Calculated properties

Ruddlesden-Popper Sr2ZrO4 in I4/mmm; r2SCAN; energy above hull (E_hull) 34 meV atom⁻¹; cohesive energy 6.33 eV/atom; density 5.07 g cm⁻³
Cs3BiP2O8 in #164; r2SCAN; energy above hull (E_hull) 17 meV atom⁻¹; cohesive energy 4.67 eV/atom; density 5.15 g cm⁻³; E_form (SOC) -2.213 eV/atom
UCdCa2S6 in #146; r2SCAN+rVV10; energy above hull (E_hull) 119 meV atom⁻¹; cohesive energy 4.61 eV/atom; density 4.25 g cm⁻³; E_form (SOC) -1.608 eV/atom
SnBi3Rb3S8 in #166; r2SCAN+rVV10; energy above hull (E_hull) 16 meV atom⁻¹; cohesive energy 3.39 eV/atom; density 4.74 g cm⁻³; E_form (SOC) -0.771 eV/atom
GaFe3Li4O8 in #166; r2SCAN+U; energy above hull (E_hull) 35 meV atom⁻¹; density 4.50 g cm⁻³
ReEuCaH6 in #216; r2SCAN; energy above hull (E_hull) 2 meV atom⁻¹; cohesive energy 3.39 eV/atom; density 6.38 g cm⁻³; E_form (SOC) -0.513 eV/atom
AgNaRbH3 in #11; r2SCAN; energy above hull (E_hull) 63 meV atom⁻¹; cohesive energy 2.07 eV/atom; density 3.14 g cm⁻³
VPbNa2Cl8 in #10; r2SCAN+U+rVV10; energy above hull (E_hull) 62 meV atom⁻¹; density 3.25 g cm⁻³; E_form (SOC) -1.477 eV/atom
Na3GaP2 in Ibam; r2SCAN; energy above hull (E_hull) 0.0 meV atom⁻¹; cohesive energy 2.68 eV/atom; density 2.46 g cm⁻³
BaOHBr in #62; r2SCAN; energy above hull (E_hull) 0.0 meV atom⁻¹; cohesive energy 4.35 eV/atom; density 4.43 g cm⁻³
panichiite (N2H8SnCl6); r2SCAN+rVV10; energy above hull (E_hull) 0.0 meV atom⁻¹; cohesive energy 3.23 eV/atom; density 2.50 g cm⁻³; E_form (SOC) -0.897 eV/atom [measured: density = 2.4 g/cm³ (cubic, single crystal, 292 K), formation enthalpy = -1237 kJ/mol (single crystal, 298 K)]
Ag2Mo3O10 in C2/m; r2SCAN; energy above hull (E_hull) 128 meV atom⁻¹; cohesive energy 5.00 eV/atom; density 4.76 g cm⁻³
MgMn2O8 in P-3m1; r2SCAN+rVV10; energy above hull (E_hull) 224 meV atom⁻¹; cohesive energy 4.37 eV/atom; density 3.04 g cm⁻³
C15H12N6O3Zn in #2; r2SCAN+rVV10; energy above hull (E_hull) 384 meV atom⁻¹; cohesive energy 4.95 eV/atom; density 1.61 g cm⁻³
AgTaO5Se in #57; r2SCAN; energy above hull (E_hull) 0.0 meV atom⁻¹; cohesive energy 5.18 eV/atom; density 6.49 g cm⁻³; E_form (SOC) -1.726 eV/atom
full-Heusler SnHgBa2; r2SCAN; energy above hull (E_hull) 0.0 meV atom⁻¹; cohesive energy 2.70 eV/atom; density 6.55 g cm⁻³; E_form (SOC) -0.762 eV/atom
Ba4SbPO in #107; r2SCAN+rVV10; energy above hull (E_hull) 2 meV atom⁻¹; cohesive energy 4.35 eV/atom; density 5.01 g cm⁻³; E_form (SOC) -1.767 eV/atom
C8H13Cl2N5O4Zn in P-1; r2SCAN+rVV10; energy above hull (E_hull) 167 meV atom⁻¹; cohesive energy 4.49 eV/atom; density 1.92 g cm⁻³
IrCsF6 in #148; r2SCAN; energy above hull (E_hull) 0.0 meV atom⁻¹; cohesive energy 3.80 eV/atom; density 5.16 g cm⁻³; E_form (SOC) -2.188 eV/atom
PaI2Br in #44; r2SCAN+rVV10; energy above hull (E_hull) 37 meV atom⁻¹; cohesive energy 4.07 eV/atom; density 6.25 g cm⁻³; E_form (SOC) -1.181 eV/atom
CsLiBeI4 in P21/m; r2SCAN+rVV10; energy above hull (E_hull) 22 meV atom⁻¹; cohesive energy 2.92 eV/atom; density 4.20 g cm⁻³; E_form (SOC) -1.170 eV/atom
SO2 in #41; r2SCAN+rVV10; energy above hull (E_hull) 0.0 meV atom⁻¹; cohesive energy 3.99 eV/atom; density 2.09 g cm⁻³ [measured: SO2 (phase not stated): density = 1.928 g/cm³ (82 K)]
CsPbCrF6 in Imma; r2SCAN+U; energy above hull (E_hull) 9 meV atom⁻¹; density 5.23 g cm⁻³; E_form (SOC) -2.888 eV/atom
RuSnBaO6 in #163; r2SCAN; energy above hull (E_hull) 86 meV atom⁻¹; cohesive energy 4.93 eV/atom; density 5.36 g cm⁻³; E_form (SOC) -1.745 eV/atom
V2CaO6 in #15; r2SCAN; energy above hull (E_hull) 7 meV atom⁻¹; cohesive energy 5.97 eV/atom; density 2.75 g cm⁻³
Sr2MnO4 in P21/c; r2SCAN+U; energy above hull (E_hull) 163 meV atom⁻¹; density 4.71 g cm⁻³
Sn2Rb2S5 in #15; r2SCAN+rVV10; energy above hull (E_hull) 0.0 meV atom⁻¹; cohesive energy 3.60 eV/atom; density 3.81 g cm⁻³; E_form (SOC) -0.935 eV/atom
K2CdZn2O4 in C2/m; r2SCAN; energy above hull (E_hull) 23 meV atom⁻¹; cohesive energy 3.36 eV/atom; density 4.72 g cm⁻³
VLiK2Cl6 in #225; r2SCAN+U; energy above hull (E_hull) 11 meV atom⁻¹; density 2.43 g cm⁻³
TlFrCl2 in #166; r2SCAN+rVV10; energy above hull (E_hull) 54 meV atom⁻¹; density 5.50 g cm⁻³; E_form (SOC) -1.642 eV/atom
CrLaO4 in #141; r2SCAN+U; energy above hull (E_hull) 2 meV atom⁻¹; density 4.71 g cm⁻³
PbFe2Se4O12 in #1; r2SCAN+U; energy above hull (E_hull) 0.0 meV atom⁻¹; density 5.03 g cm⁻³; E_form (SOC) -1.187 eV/atom [measured: PbFe2Se4O12 (triclinic, P-1): density = 5.09 g/cm³ (calculated from X-ray cell)]